Within revPBE, Fe3CoPtNi (P3m1, No. 156) (remark: another spin order may be lower) is found to have a magnetic moment of 10.42 μB per formula unit.

CsTcCl5 (C2/m, No. 12) was studied in r²SCAN+rVV10, where its magnetic moment equals 0.00 μB per formula unit.

Th3Au4 (R-3, No. 148) was studied in DFT-r2SCAN, where its magnetic moment equals 0.00 μB per formula unit.

spinel ZnIn2O4 (Fd-3m, No. 227) was studied in DFT-r2SCAN, where its magnetic moment equals 0.00 μB per formula unit.

Eu2RhPd (Amm2) was studied in DFT-r2SCAN, where its magnetic moment equals 0.00 μB per formula unit.

Sc2GeTe (R-3m, No. 166) was studied in DFT-r2SCAN, where its magnetic moment equals 0.00 μB per formula unit.

LiNiF3 (Imm2) was studied in r²SCAN+U, where its magnetic moment equals 0.00 μB per formula unit.

Within r²SCAN+U, Li2MnTiO4 (I-4m2) is found to have a magnetic moment of 0.00 μB per formula unit.

Within DFT-r2SCAN, pyrite PtN2 is found to have a magnetic moment of 0.00 μB per formula unit.

Ru3Os2ZnSi4 (P4/mmm, No. 123) was studied in DFT-r2SCAN, where its magnetic moment equals 0.00 μB per formula unit.

LaNiSn (Pnma, No. 62) was studied in DFT-PBEsol, where its magnetic moment equals 0.00 μB per formula unit.

SrCaCu2O4 (I4/mmm, No. 139) was studied in vdW-DF-cx, where its magnetic moment equals 0.00 μB per formula unit.

WTi3O8 (C222, No. 21) was studied in revPBE (remark: another spin order may be lower), where its magnetic moment equals 1.23 μB per formula unit.

LaPt4Ge12 (Im-3) was studied in DFT-r2SCAN, where its magnetic moment equals 0.00 μB per formula unit.

Ca6HfO8 (Fm-3m, No. 225) was studied in r²SCAN+rVV10, where its magnetic moment equals 0.00 μB per formula unit.

SmY2Pd2 (R-3, No. 148) was studied in DFT-r2SCAN (remark: 4f moments left out), where its magnetic moment equals 0.00 μB per formula unit.